Crystal & Symmetry & Functional & Volume of the unit cell (Z = 1) [Å³] & Volume per atom [Å³] \\
\hline
Na2PdC2 (sodium palladium carbide) & P-3m1 & PET-OMat-S+D3(BJ) (machine-learned potential) & 87.75 & 17.55 \\